Crystal; Space group; Case; Functional; Remark; Result
Li2PbBiCl8; P2/m; -; r²SCAN+rVV10; -; DOS at EF with SOC 0.16 per eV per atom
Sn2WO5; P2_1/c; at 600 kelvin; r²SCAN+rVV10; -; "phonon thermal conductivity along the a axis 0.96 W m-1 K-1; κL,b 0.50 W m-1 K-1; κL,c 1.2 W m-1 K-1"
MnFeZn4; Immm; -; HSE12; -; theoretical bandgap 0.00 eV
CaAl2Se2S2; Cccm; gap: HSE06, wavelength: 589, thickness: 500; an independent-particle absorption spectrum (r²SCAN, shifted to HSE06's gap); -; "theoretical absorption onset offset E_onset − Eg 0.38 eV; refractive index n (λ = 589 nm) 2.31; optical birefringence at 589 nm 0.134"
Ba3Ga4Sn4; Immm; -; r2SCAN; -; "optical absorption per unit volume of a small spherical particle in water between 400 and 700 nm 14 μm²/μm³; optical absorption per unit volume of a small spherical particle in water between 700 and 1350 nm 6.9 μm²/μm³"
P4/mmm Sr2Nb5O9(001) on P6_3/mmc Hf3Al3C5(0001); -; -; r²SCAN+rVV10; -; "separation work 2.10 J m⁻²; shortest distance across the interface 1.88 Å; contact potential Vc -0.31 eV"
YInTe3; Ama2; -; HSE06; -; theoretical bandgap 1.43 eV
W2Ru5Ir; Amm2; -; r2SCAN; -; "shortest Ru–Ru distance 2.67 Å; nearest-neighbour W–Ru distance 2.68 Å; nearest-neighbour Ru–Ir distance 2.69 Å"
RhPS4; P-1; holes; r²SCAN with spin–orbit coupling; The undoped crystal's own electrons and holes change the coefficient by 10 μV/K or more up to 10¹⁸ per cm³ at 900 K, and the second set's often at heavier doping and lower temperature too. Those values hang on the gap, and on giving electrons and holes the same relaxation time. r2SCAN usually makes a gap too narrow. HSE06 gives these bands a gap of 2.11 eV; "Seebeck coefficient (1e+18 cm⁻³ doping, 300 K) 682 μV/K; Seebeck coefficient (1e+19 cm⁻³ doping, 300 K) 484 μV/K; Seebeck coefficient (1e+20 cm⁻³ doping, 300 K) 289 μV/K; Seebeck coefficient (1e+21 cm⁻³ doping, 300 K) 114 μV/K"
Sr5Mg4In4; I4/m; -; r2SCAN; -; heat of formation -0.37 eV per atom
hexagonal nickel nitride; -; at 300 kelvin; r2SCAN; -; "median free path of the heat carriers 11 nm; median vg (heat carriers) 2.5 km/s; median lifetime of heat-carrying phonons 5.3 ps"
CeAg2In; Fm-3m; -; r2SCAN; -; "unscreened plasma frequency 3.63 eV; root mean square (RMS) electron velocity on the Fermi surface 5.14 ×10⁵ m/s; bulk resistivity × electron mean free path 20.2 ×10⁻¹⁶ Ω m²"
Ca2ZnSi3; Fmmm; -; r2SCAN; -; "C11 173 GPa; C12 21.0 GPa; C13 59.3 GPa; C22 95.8 GPa; C23 22.5 GPa; C33 175 GPa"
Pd4Pt3; C2/m; -; r2SCAN; -; bulk modulus K 212 GPa
Zr4MoGa3; I4/mcm; -; r²SCAN+SOC; -; N(E) within ~0.4 eV of EF 0.866 states/eV per atom
In0.4375Ga0.5625As0.125P0.875/MgS0.75Se0.125Te0.125 heterostructure, (110) orientation, at the in-plane lattice constant of GaAs; -; -; HSE06 with spin–orbit coupling; -; "band offset VBM(In0.4375Ga0.5625As0.125P0.875) − VBM(MgS0.75Se0.125Te0.125) 1.072 eV; theoretical band gap Eg of In0.4375Ga0.5625As0.125P0.875 1.813 eV; theoretical band gap Eg of MgS0.75Se0.125Te0.125 3.281 eV"
ordered Ga0.75Al0.25As0.5Sb0.5; Pmm2; under biaxial strain of +0.8% in the (100) plane; PBEsol; -; "strain-induced change in total energy 1.190 meV per atom; ⟨σ∥⟩ (tension positive) 0.819 GPa"
IrCu2Al3; Cmmm; -; PBEsol; -; bulk modulus K 168 GPa
CaRh2Sn2; P4/nmm; (101) slab, terminated by 2 Ca, with RhSn beneath; r2SCAN; -; work function 2.73 eV
Cs2C2O4 (cesium oxalate); P2_1/c; -; r²SCAN+rVV10; -; "modulus of elasticity in shear 11 GPa; E-modulus 28 GPa"
amorphous Ti66Ga34 oxide; -; -; r²SCAN+rVV10; a learned potential made the glass; "density ρ 4.321 g/cc; E-modulus 119.239 GPa; cation coordination number (mean) 5.313; mean bond distance 1.929 Å; ΔE_form -2.894 eV per atom"
C13H6S12; P-1; -; r²SCAN+rVV10; -; "electron density-of-states effective mass 3.4 mₑ; electron effective density of states (Nc) at room temperature 1.6e+20 cm⁻³; E_CB2 − E_CB1 0.07 eV; hole eff. mass 1.6 mₑ; m*_DOS,h 1.6 mₑ; Nv at room temperature 5e+19 cm⁻³"
La3Co2In4; P-6; -; r2SCAN; -; "unscreened plasma frequency 1.86 eV; root mean square (RMS) electron velocity on the Fermi surface 3.34 ×10⁵ m/s; bulk resistivity × electron mean free path 52.3 ×10⁻¹⁶ Ω m²; lowest plasma frequency ωp 1.00 eV; maximum plasma frequency 2.89 eV; product of resistivity and electron mean free path along the most favourable axis 24.6 ×10⁻¹⁶ Ω m²"
AgZnIrF6; P-31c; -; r2SCAN; -; "electron Fröhlich coupling constant 2.98; electron polaron stabilization energy 102 meV; polaronic electron mass 0.98 mₑ; αh 8.88; mean energy of the longitudinal polar phonons 33 meV"